DFT-PBEsol gives rubidium hexachloroplumbate(IV) (Rb2PbCl6) (P-3m1, no. 164) (keeping the Cs2PbCl6 lattice) a computed lowest direct band-gap energy E_dir of 1.271 eV. DFT-HSE06 gives In3Ga2P3As2 (Imm2, no. 44) (under biaxial strain of -1% in the (001) plane) a computed lowest direct band-gap energy E_dir of 1.179 eV, an E_strain of 1.663 meV/atom and an average in-plane stress (σ_xx + σ_yy)/2 (tensile > 0) of -1.098 GPa. GLLB-SC gives Rb3TeH (Pm-3m, no. 221) a computed lowest direct band-gap energy E_dir of 5.387 eV. DFT-HSE06 predicts that MgCd2HgTe4 (Pm, no. 6) (under 2 GPa) has a computed lowest direct band-gap energy E_dir of 1.418 eV.